Computed values

[DFT-r2SCAN] Cu₂PO₄ (P-1): hull distance = 24 meV/atom, cohesive energy = 4.74 eV/atom, total DOS at the Fermi energy = 0.18 per eV per atom, unrenormalised electronic heat capacity coefficient = 2.94 mJ/(mol K²), D_calc = 4.53 g cm⁻³
[DFT-r2SCAN] Pt (platinum): mean linear thermal expansivity at room temperature = 9.169 ppm/°C, thermodynamic Grüneisen parameter γth at room temperature = 2.750, CP(T = 300 K) = 25.92 J/(mol K), 298.15 K entropy = 42.12 J/(mol K); vs experimental value: linear thermal expansion coefficient = 8.8 10⁻⁶/K (polycrystal, 296 K, annealed), Grüneisen parameter = 2.54 (fcc, 298 K, from expansion, compressibility and heat capacity), heat capacity = 25.9 J/(mol K) (historical 1819 measurement), standard entropy = 9.95 cal/(mol K) (Ag type (fcc), 298 K)
[DFT-r2SCAN] Ti₂Ta₄Si₃C₃ (C2/c): hull distance = 77 meV/atom, cohesive energy = 7.19 eV/atom, total DOS at the Fermi energy = 0.45 per eV per atom, unrenormalised electronic heat capacity coefficient = 12.8 mJ/(mol K²), D_calc = 9.75 g cm⁻³, E_form (SOC) = -0.687 eV/atom
[DFT-r2SCAN] Y2Ir2Ga (Immm): hull distance = 0.0 meV/atom, cohesive energy = 6.01 eV/atom, total DOS at the Fermi energy = 0.50 per eV per atom, unrenormalised electronic heat capacity coefficient = 5.90 mJ/(mol K²), D_calc = 10.44 g cm⁻³, E_form (SOC) = -0.929 eV/atom
[PBEsol+DMFT] VW2Se6 (P-31m): Sommerfeld parameter γ = 9.117 mJ/(mol K²)
[PBEsol+DMFT] Co₄Pt₅Cu (P4/mmm), under biaxial strain of +1% in the (001) plane: Sommerfeld parameter γ = 181.1 mJ/(mol K²)
[PBEsol+DMFT] TaW₂Ru (Fm-3m), constrained to the TaW₂Ag lattice: Sommerfeld parameter γ = 9.048 mJ/(mol K²)
[PBEsol+DMFT] Ni₂Si (dinickel silicide) (I4/mmm): Sommerfeld parameter γ = 6.234 mJ/(mol K²)
[DFT-r2SCAN] Co2P-type MnFeP: hull distance = 36 meV/atom, cohesive energy = 4.26 eV/atom, total DOS at the Fermi energy = 0.19 per eV per atom, unrenormalised electronic heat capacity coefficient = 1.35 mJ/(mol K²), D_calc = 6.78 g cm⁻³
[PBEsol+DMFT] TaV₄W (F-43m): Sommerfeld parameter γ = 4.314 mJ/(mol K²)
[DFT-r2SCAN] La₄Pt₃Ga (Pmm2): hull distance = 27 meV/atom, cohesive energy = 5.55 eV/atom, total DOS at the Fermi energy = 0.74 per eV per atom, unrenormalised electronic heat capacity coefficient = 14.00 mJ/(mol K²), D_calc = 9.67 g cm⁻³, E_form (SOC) = -1.077 eV/atom
[PBEsol+DMFT] Ti₂Cr₂CN₃ (R-3m), (11-20)-oriented surface, 5.9 Å thick film: Sommerfeld parameter γ = 28.352 mJ/(mol K²)